formula	space group	functional	result
Sr-Mg-Au-In compound SrMgAu₂In	#119	DFT (r2SCAN)	partial DOS of Sr 4d states at EF per eV and Sr atom 0.73; partial DOS of Au 5d states at EF per eV and Au atom 0.080; partial DOS of In 5s states at EF per eV and In atom 0.078; partial DOS of In 5p states at EF per eV and In atom 0.74
calcium tin germanide (CaSnGe)	#156	DFT (r2SCAN)	partial DOS of Ca 3d states at EF per eV and Ca atom 0.032; partial DOS of Sn 5s states at EF per eV and Sn atom 0.026; partial DOS of Sn 5p states at EF per eV and Sn atom 0.050; partial DOS of Ge 4s states at EF per eV and Ge atom 0.022; partial DOS of Ge 4p states at EF per eV and Ge atom 0.060